First-principles data

orthorhombic BaAg₃F₆ (Cmmm) by HSE06 -> calculated band gap 1.4 eV
NiAs-type BaO by r²SCAN -> lattice constant a 3.787 Å, lattice constant c 6.617 Å, density 6.197 g/cm³, mean distance to the nearest neighbour 2.742 Å, mean distance from Ba to its 6 nearest neighbours 2.742 Å [measured: BaO (cubic, Fm-3m): density 5.992 g/cm³ (single crystal, 298 K)]
cubic CuNi₂O₄ (Fd3̄m) by r²SCAN+U -> magnetic moment 0.1 μB/atom
monoclinic Sr₆Pd₃Ag (P2₁/m) by r²SCAN -> plasma frequency 1.75 eV, rms Fermi velocity 2.98 ×10⁵ m/s, resistivity times mean free path 51.7 ×10⁻¹⁶ Ω m², lowest plasma frequency 1.45 eV, highest plasma frequency 1.90 eV, resistivity times mean free path along best axis 44.4 ×10⁻¹⁶ Ω m²
rhombohedral Tl₂ZnGeCl₆ (R3̄) by r²SCAN+rVV10 -> field gradient Vzz (Ge) 0.40 ×10²¹ V/m², field gradient's asymmetry (Ge) 0.00, quadrupole coupling size (Ge) 1.87 MHz, highest NQR line (Ge) 0.312 MHz, field gradient Vzz (Cl) 11.8 ×10²¹ V/m², field gradient's asymmetry (Cl) 0.03
cubic Cs₂NaHgF₆ (Fm3̄m) by r²SCAN -> magnetic moment 0.1 μB/atom
rhombohedral K₃Y₃MnS₈ (R3̄m) by r²SCAN+rVV10 -> magnetic moment 0.0 μB/atom
perovskite LaLuO₃ by r²SCAN+SOC -> volume 15 Å³/atom
Sc2RhPtAl4 (Amm2) by r²SCAN -> field gradient Vzz (Rh) -2.13 ×10²¹ V/m²
orthorhombic K₃AuSn₄ (Pmmn) by r²SCAN -> mean Bader charge (K) 0.78 e, mean Bader charge (Au) -0.92 e, mean Bader charge (Sn) -0.36 e
orthorhombic Lu₃B₅O₁₂ (Pmna), Zr_Lu, Wyckoff 4e, fractional coordinates (0.13, 0, 0), defect formation energy minimized over allowed chemical potentials by r²SCAN with HSE06 band edges -> formation energy with Fermi level at valence band top (charge +1) -3.67 eV, formation energy with Fermi level at valence band top (charge 0) 1.23 eV, formation energy with Fermi level at valence band top (charge -1) 8.30 eV
BaBeUS4 (P21/m) by r²SCAN -> energy above hull 33 meV/atom, cohesive energy 5.14 eV/atom, density 5.29 g/cm³, formation energy with spin-orbit coupling -1.827 eV/atom
orthorhombic FeNi₂P (Pnma) by r²SCAN -> mean Bader charge (Fe) 0.70 e, mean Bader charge (Ni) -0.03 e, mean Bader charge (P) -0.63 e
triclinic C₄H₄GaI₃N₂ (P1̄), +0.8% isotropic strain within the (001) plane by LDA -> electron effective mass 4.96 m_e
Y2TiAlN (P4/mmm) by r²SCAN -> field gradient Vzz (Al) -0.71 ×10²¹ V/m², field gradient's asymmetry (Al) 0.00, quadrupole coupling size (Al) 2.53 MHz, highest NQR line (Al) 0.760 MHz, field gradient Vzz (N) -2.63 ×10²¹ V/m², field gradient's asymmetry (N) 0.00
GdNiO2 (P4/mmm) by TASK -> magnetic moment 2.0 μB/atom